{"formula": "SnMgN2", "sg": "P3m1, No. 156", "xc": "PBEsol+D3(BJ)", "unit cell volume (Z = 1) [Å³]": 56.35}
{"formula": "Ga2LaSb", "sg": "P4/mmm, No. 123", "xc": "MACE-MPA-0 (machine-learned potential)", "unit cell volume (4 atoms) [Å³]": 98.70}
{"formula": "ZnHg3STeSe2", "sg": "Amm2, No. 38", "xc": "Stillinger-Weber (force field)", "unit cell volume [Å³]": 432.7, "number of atoms in the cell": 16}
{"formula": "GaBa2K2BO6", "sg": "Cm, No. 8", "xc": "DFT (r2SCAN)", "unit cell volume (24 atoms) [Å³]": 406.3}
{"formula": "PbSnBeMgP4", "sg": "I-4, No. 82", "xc": "DFT (PBEsol)", "unit cell volume [Å³]": 361.6, "number of atoms in the cell": 16}
{"formula": "VLaO4", "sg": "P21/c, No. 14", "xc": "DFT (r2SCAN)", "unit cell volume (24 atoms) [Å³]": 333.8, "volume per atom [Å³]": 13.91}
{"formula": "WSI", "sg": "F-43m, No. 216", "xc": "DFT (r2SCAN)", "unit cell volume (48 atoms) [Å³]": 1139, "volume per atom [Å³]": 23.72}
{"formula": "chalcopyrite GaCuTe2", "xc": "hybrid DFT (HSE06)", "unit cell volume [Å³]": 442.2, "number of formula units Z": 4, "volume per atom [Å³]": 27.64}
{"formula": "PtHfSe3Te", "sg": "P3m1, No. 156", "xc": "optB88-vdW", "unit cell volume [Å³]": 154.7, "number of atoms in the cell": 6}
{"formula": "Ag2MgSiS4", "sg": "I-4, No. 82", "xc": "DFT (PBEsol)", "unit cell volume (Z = 2) [Å³]": 336.6}
{"formula": "Ca2OsCuO6", "sg": "Fm-3m, No. 225", "xc": "rVV10", "unit cell volume (40 atoms) [Å³]": 486.2}
{"formula": "SnGa4Ca5", "sg": "P4/mmm, No. 123", "xc": "DFT (PBEsol)", "unit cell volume [Å³]": 242.6, "number of atoms in the cell": 10, "volume per atom [Å³]": 24.26}
{"formula": "Zn4CdS4Se", "sg": "R3m, No. 160", "xc": "Stillinger-Weber (force field)", "unit cell volume (hexagonal axes) [Å³]": 641.6, "number of formula units Z": 3}
{"formula": "cristobalite-type BAsO4", "sg": "I-4", "xc": "rev-vdW-DF2", "unit cell volume [Å³]": 137.4, "number of formula units Z": 2}
{"formula": "Ga2Pt3Si4", "sg": "P-3m1, No. 164", "xc": "DFT (r2SCAN)", "unit cell volume [Å³]": 146.9, "number of atoms in the cell": 9}
{"formula": "GeSi2O6", "sg": "C2", "xc": "DFT-LDA", "unit cell volume [Å³]": 217.8, "number of formula units Z": 2}
{"formula": "La3Rh4Bi2Sb2", "sg": "P-3m1", "xc": "DFT (r2SCAN)", "unit cell volume (Z = 1) [Å³]": 266.2}
{"formula": "ordered Zr0.5Hf0.5O2", "sg": "I41/a, No. 88", "xc": "MACE-MPA-0 (machine-learned potential)", "unit cell volume (24 atoms) [Å³]": 277.0}
{"formula": "AgTi3N", "sg": "Pm-3m, No. 221", "xc": "DFT (r2SCAN)", "unit cell volume [Å³]": 70.65, "number of formula units Z": 1}
{"formula": "cubic AlSb", "xc": "DFT (PBEsol)", "unit cell volume (8 atoms) [Å³]": 233.1}
{"formula": "C7H5KO5S", "sg": "P-1", "xc": "r2SCAN+rVV10", "unit cell volume (Z = 2) [Å³]": 414.6, "volume per atom [Å³]": 10.91}
{"formula": "U2CdBa3S9", "sg": "P-3m1, No. 164", "xc": "r2SCAN+rVV10", "unit cell volume [Å³]": 407.2, "number of atoms in the cell": 15}
{"formula": "AlTi", "sg": "P2/m, No. 10", "xc": "DFT (PBEsol)", "unit cell volume [Å³]": 95.33, "number of formula units Z": 3, "volume per atom [Å³]": 15.89}
{"formula": "B6Sb", "sg": "P-3m1, No. 164", "xc": "r2SCAN+rVV10", "unit cell volume (14 atoms) [Å³]": 155.4}